ZnV7O17 (P-1)
functional: r2SCAN meta-GGA
overpotential for the oxygen evolution reaction (OER): 0.82 V
Gibbs free energy change for converting adsorbed OH to adsorbed O: 1.28 eV
OH* binding free energy ΔG_OH: 1.45 eV